Simulation summary

| compound | symmetry | case | method | remark | result | experimental value |
|---|---|---|---|---|---|---|
| In2CuAu3Sn3 | P3m1 | (11-20) surface, 4.6 Å film | PBEsol | - | surface energy 0.6 J/m² | - |
| Sr3Pt5In6 | Pmmn | - | r2SCAN | - | plasma frequency 3.70 eV; rms Fermi velocity 4.84 ×10⁵ m/s; resistivity times mean free path 18.7 ×10⁻¹⁶ Ω m²; lowest plasma frequency 2.31 eV; highest plasma frequency 4.91 eV; resistivity times mean free path along best axis 11.0 ×10⁻¹⁶ Ω m² | - |
| tetragonal Sc₂FeGeC | P4/mmm | - | r2SCAN | - | energy of formation -0.6 eV per atom | - |
| ThCr2Si2-type LaCo₂P₂ | - | - | r2SCAN | - | density 6.64 g/cm³; energy above competing phases -8 meV/atom; cohesive energy 5.04 eV/atom; states at Fermi level 0.49 per eV per atom | - |
| monoclinic Mg₂Pt₃O₈ | C2/m | at 300 K | r2SCAN | - | lattice thermal conductivity within one 100 nm grain (a) 4.7 W/(m K); lattice thermal conductivity within one 100 nm grain (b) 16 W/(m K); lattice thermal conductivity within one 100 nm grain (c) 18 W/(m K) | - |
| tetragonal Ba₄Sn₃O₁₀ | I4/mmm | at 300 K | r2SCAN | - | median speed (heat carriers along the worst direction) 2.6 km/s; median lifetime (heat carriers along the worst direction) 24 ps | - |
| monoclinic CaSb₂O₄ (401) surface | C2/m | terminated by Sb (out of CaSb) over O (out of SbO₂), O, SbO (out of SbO₂), Ca (out of CaSb) and O, from the bulk band edges | r²SCAN+rVV10 | - | surface ionization energy 5.1 eV | - |
| cubic Ni₆In₂N | Fm3̄m | - | PET-OMat-S (machine-learned potential) | - | volume 12 Å³ per atom | - |
| triclinic Mn₆O₅F₇ | P1 | - | HSE06 | - | calculated band gap 2.0 eV | - |
| CaPd2In | Fm-3m | - | r2SCAN | - | shear modulus 24.7 GPa; Young's modulus 68.1 GPa; Poisson ratio 0.38; density 8.03 g/cm³; hydrostatic bulk modulus 92.3 GPa; universal anisotropy index 0.71 | - |
| orthorhombic Au₄In₂Ga | Cmcm | - | r2SCAN | - | electrons per atom (filled shells, Au 5d) 9.6; band centre from the Fermi level (filled shells, Au 5d) -4.79 eV; electrons per atom (filled shells, In 5s) 1.4; band centre from the Fermi level (filled shells, In 5s) -5.30 eV; electrons per atom (filled shells, In 5p) 2.0; band centre from the Fermi level (filled shells, In 5p) -3.65 eV | - |
| monoclinic Ca₅C₄S | Cm | - | r2SCAN | - | field gradient Vzz (S) -1.31 ×10²¹ V/m²; field gradient's asymmetry (S) 0.76; quadrupole coupling size (S) 2.19 MHz; highest NQR line (S) 1.20 MHz | - |
| Ra2ZnBi2 | C2/c | neutral Ra vacancy, 30-atom cell, from the pure elements | PBEsol | - | defect formation energy 3.2 eV | - |
| rhombohedral Rb₂KEuCl₆ | R3̄m | - | r²SCAN+rVV10 shifted to the HSE06 gap | - | refractive index at 589 nm (across c) 1.58; refractive index at 589 nm (along c) 1.57 | - |
| monoclinic Ag₂Zn₂Al₃ | P2₁/c | - | r2SCAN | - | states at the Fermi level 0.30 per eV per atom | - |
| hexagonal Sr₂Sn₃Bi₃ | P6̄2m | - | r²SCAN+rVV10 | - | interband ε2 (0.5 eV) 14; interband ε2 (0.75 eV) 13; interband ε2 (1 eV) 12; interband ε2 (1.25 eV) 17; interband ε2 (1.5 eV) 23; interband ε2 (2 eV) 27 | - |
| Rb(NH3)2S | C2/c | - | r²SCAN+rVV10 | - | volume 12 Å³ per atom | - |
| monoclinic AcGaZrO₅ | C2/c | - | r2SCAN | - | field gradient Vzz (Zr) -12.3 ×10²¹ V/m²; field gradient's asymmetry (Zr) 0.30; quadrupole coupling size (Zr) 52.3 MHz; highest NQR line (Zr) 15.4 MHz | - |
| rhombohedral NbB₂ (niobium diboride) | R3̄m | - | MACE-MPA-0 (machine-learned potential) | - | volume 10 Å³ per atom | - |
| orthorhombic YScGa₄ | Immm | - | r2SCAN | - | bulk modulus 82 GPa | - |
| monoclinic CaGeSiO₅ | C2/c | N substitutional on O (N_O), site 8f at 0.19 0.43 0.91, in the growth that favours it most | r²SCAN with HSE06 band edges | further charges may be stable | formation energy with Fermi level at valence band top (charge +2) 0.82 eV; formation energy with Fermi level at valence band top (charge 0) 3.38 eV; formation energy with Fermi level at valence band top (charge -1) 5.76 eV | - |
| monoclinic Ba₂SrB₂S₆ | C2/m | - | r²SCAN+rVV10 | - | electrons per atom (filled shells, Ba 5p) 6.0; band centre from the valence band top (filled shells, Ba 5p) -12.30 eV; electrons per atom (filled shells, B 2p) 2.3; electrons per atom (filled shells, S 3p) 4.9; band centre from the valence band top (filled shells, S 3p) -2.13 eV | - |
| cubic Ti₇TaC₈ | Fm3̄m | - | r2SCAN | metallic, and in good metals electrons carry most of the heat | electronic thermal conductivity by Wiedemann Franz at 300 K 55 W/(m K); bulk over shear modulus 1.33; longitudinal sound speed 9.41 km/s; transverse sound speed 5.77 km/s; mean sound speed 6.37 km/s; Debye temperature 873 K; minimum lattice thermal conductivity 2.5 W/(m K) | - |
| Cu3Ca on amorphous SiO2 | - | - | r²SCAN with HSE06 band edges | a learned potential made the glass; doubtful | hole barrier 6.028 eV | - |
| NiGe(001)/PdSb₂(100) interface | - | - | r²SCAN+rVV10 | - | work of separation 1.55 J/m²; shortest distance across 2.50 Å; contact potential -0.04 eV | - |
| orthorhombic Co₂S | Cmcm | - | PBEsol+DMFT | - | largest lasting moment of a d shell in the paramagnet 0.360 μB; largest instantaneous moment of a d shell 1.518 μB; mass enhancement of the quasiparticles 1.692 | - |
| hexagonal MnS (manganese sulfide) | P6₃/mmc | - | r2SCAN | - | largest atomic moment 4.24 μB; magnetisation 0.00 T; lead of parallel spins over the best other order -221 meV per magnetic atom | MnS (α, Fm-3m): ordered moment 5 μB (for Mn, low temperature, neutron diffraction) |
| La4Rh2I | R-3m | - | r²SCAN+rVV10 | - | nearest neighbours (La–Rh) 2.85 Å; nearest neighbours (La–I) 3.53 Å | - |
| tetragonal ordered Mg₀.₅Zn₁.₅NbIr | I4̄2d | - | r2SCAN | - | bulk modulus 183 GPa | - |
| beta-lithium boron nitride | - | antisite N on the B sublattice (N_B) | r²SCAN with HSE06 band edges | - | unpaired electrons (charge -4) 0.00 | - |
| akimotoite (magnesium metasilicate) | R3̄ | +4.5% uniaxial strain along [0001] | HSE06 | - | calculated smallest direct gap 7.736 eV | unstrained MgSiO3 (enstatite, Pbca): band gap 8.8 eV (300 K, normal-incidence specular reflectance) |
| L10 VPt | - | +2% biaxial strain in the (001) plane | WC | without LO-TO splitting | top optical phonon 214 cm⁻¹ | - |